Calculated properties

## LuCu6Se8 (space group Fm-3m, no. 225)
PBEsol+DMFT results
γ: 8.07 mJ/(mol K²)

## YRh2In5 (space group Immm, no. 71)
DFT-r2SCAN results
ΔE_hull: 114 meV atom⁻¹
crystal binding energy relative to isolated atoms: 3.83 eV per atom
D(E_F): 0.37 per eV per atom
Sommerfeld constant without mass enhancement: 7.04 mJ/(mol K²)
ρ_calc: 8.34 g/cm³

## Heusler Ru2MnGa (space group Fm-3m)
DFT-r2SCAN results
ΔE_hull: 0.0 meV atom⁻¹
crystal binding energy relative to isolated atoms: 5.00 eV per atom
D(E_F): 0.43 per eV per atom
Sommerfeld constant without mass enhancement: 4.08 mJ/(mol K²)
ρ_calc: 10.25 g/cm³

## LaZrB4 (space group P6/mmm, no. 191)
PET-OMAD-S (machine-learned potential) results
standard entropy at 298.15 K: 82.98 J/(mol K)

## MoPAs (space group C2/m, no. 12)
PBEsol+DMFT results
γ: 1.860 mJ/(mol K²)

## Fe5Al6 (space group Immm), +1% biaxial strain in the (010) plane, other dimensions held
PBEsol+DMFT results
γ: 122.0 mJ/(mol K²)

## Hf4ZrTiN2 (space group Cmmm, no. 65), 1 + 1 superlattice
PBEsol+DMFT results
γ: 10.960 mJ/(mol K²)

## TaFeIr2 (space group I-4m2, no. 119)
PBEsol+DMFT results
remark: not the ground state
γ: 22.092 mJ/(mol K²)

## manganese disilicide (MnSi2) (space group I4/mmm, no. 139)
DFT-r2SCAN results
ΔE_hull: 39 meV atom⁻¹
crystal binding energy relative to isolated atoms: 4.39 eV per atom
D(E_F): 0.17 per eV per atom
Sommerfeld constant without mass enhancement: 1.23 mJ/(mol K²)
ρ_calc: 5.29 g/cm³
measured: MnSi2 (phase not stated): density 5.24 g/cm³ (286 K)

## HfV3N4 (space group Pmm2, no. 25)
PBEsol+DMFT results
γ: 18.584 mJ/(mol K²)

## Ag2C2O5 (space group P1, no. 1)
DFT-r2SCAN results
vibrational entropy S_vib at T = 50 K: 40.5 J/(mol K)
vibrational entropy S_vib at T = 100 K: 93.6 J/(mol K)
vibrational entropy S_vib at T = 200 K: 169.2 J/(mol K)
vibrational entropy S_vib at T = 298 K: 224.1 J/(mol K)
vibrational entropy S_vib at T = 600 K: 342.0 J/(mol K)
vibrational entropy S_vib at T = 1000 K: 442.8 J/(mol K)

## Y3Zn3Ge (space group Imm2, no. 44)
DFT-r2SCAN results
ΔE_hull: 98 meV atom⁻¹
crystal binding energy relative to isolated atoms: 3.49 eV per atom
D(E_F): 0.63 per eV per atom
Sommerfeld constant without mass enhancement: 10.36 mJ/(mol K²)
ρ_calc: 5.70 g/cm³

## VMn3Co4 (space group I4/mmm, no. 139)
DFT-r2SCAN results
ΔE_hull: 0.0 meV atom⁻¹
crystal binding energy relative to isolated atoms: 4.38 eV per atom
D(E_F): 0.20 per eV per atom
Sommerfeld constant without mass enhancement: 3.68 mJ/(mol K²)
ρ_calc: 7.92 g/cm³

## YZn3Ga2 (space group Immm, no. 71)
DFT-r2SCAN results
ΔE_hull: 92 meV atom⁻¹
crystal binding energy relative to isolated atoms: 2.72 eV per atom
D(E_F): 0.22 per eV per atom
Sommerfeld constant without mass enhancement: 3.18 mJ/(mol K²)
ρ_calc: 6.61 g/cm³

## La3Ni2Ru4 (space group P-1, no. 2)
DFT-r2SCAN results
ΔE_hull: 4 meV atom⁻¹
crystal binding energy relative to isolated atoms: 5.35 eV per atom
D(E_F): 0.69 per eV per atom
Sommerfeld constant without mass enhancement: 14.58 mJ/(mol K²)
ρ_calc: 9.62 g/cm³

## MgRu2Sn (space group P4/mmm, no. 123)
DFT-r2SCAN results
ΔE_hull: 80 meV atom⁻¹
crystal binding energy relative to isolated atoms: 4.47 eV per atom
D(E_F): 0.91 per eV per atom
Sommerfeld constant without mass enhancement: 8.60 mJ/(mol K²)
ρ_calc: 9.19 g/cm³
SOC-corrected formation energy: -0.080 eV per atom

## Ag2GeS3 (space group Cmc2_1, no. 36), element: Ag
r²SCAN, harmonic results
first phonon band gap edge ratio from r2SCAN (upper/lower, 1 when there is no gap): 1.15
ZPVE (r²SCAN): 33.0 meV atom⁻¹
vibrational contribution to the entropy at 298 K using the r²SCAN functional: 228.0 J/(mol K)
mean vibration frequency of silver atoms with the r²SCAN meta-GGA: 65 cm^-1
mean force constant of Ag (r2SCAN): 43 N/m
single-axis r.m.s. atomic displacement √⟨u²⟩ of Ag at T = 0 K (r2SCAN meta-GGA): 0.0596 Å
measured: standard entropy 239.1 J/(mol K) (298 K, EMF)

## PbFCl-type lanthanum fluoride selenide (LaSeF) (space group P4/nmm, no. 129)
DFT-r2SCAN results
standard entropy at 298.15 K: 101.40 J/(mol K)

## LuCuO3 (space group Pnma, no. 62)
DFT-r2SCAN results
C_v(50 K): 15.5 J/(mol K)
C_v(100 K): 40.0 J/(mol K)
C_v(200 K): 77.0 J/(mol K)
C_v(298 K): 97.0 J/(mol K)
C_v(600 K): 116.5 J/(mol K)
C_v(1000 K): 121.5 J/(mol K)

## ruthenium monoboride (RuB) (space group P6_3/mmc, no. 194)
DFT-r2SCAN results
ΔE_hull: 69 meV atom⁻¹
crystal binding energy relative to isolated atoms: 6.53 eV per atom
D(E_F): 0.24 per eV per atom
Sommerfeld constant without mass enhancement: 1.12 mJ/(mol K²)
ρ_calc: 9.17 g/cm³

## Ca5Ag2Sb (space group I4/mcm)
DFT-r2SCAN results
ΔE_hull: 35 meV atom⁻¹
crystal binding energy relative to isolated atoms: 2.87 eV per atom
D(E_F): 0.49 per eV per atom
Sommerfeld constant without mass enhancement: 9.20 mJ/(mol K²)
ρ_calc: 3.75 g/cm³
SOC-corrected formation energy: -0.535 eV per atom

## IrV2O7 (space group C2/c, no. 15)
PET-MAD, harmonic, at constant volume, on a structure that the potential relaxed and DFT didn't results
MLIP harmonic C_V(298 K): 182 J/(mol K)

## Hf4C2BiSe (space group P-6m2, no. 187)
DFT-r2SCAN results
ΔE_hull: 14 meV atom⁻¹
crystal binding energy relative to isolated atoms: 6.67 eV per atom
D(E_F): 0.28 per eV per atom
Sommerfeld constant without mass enhancement: 5.20 mJ/(mol K²)
ρ_calc: 12.53 g/cm³
SOC-corrected formation energy: -0.975 eV per atom

## Pd6Cu2Zn (space group C2/m, no. 12)
DFT-r2SCAN results
ΔE_hull: 25 meV atom⁻¹
crystal binding energy relative to isolated atoms: 3.96 eV per atom
D(E_F): 0.69 per eV per atom
Sommerfeld constant without mass enhancement: 14.76 mJ/(mol K²)
ρ_calc: 10.94 g/cm³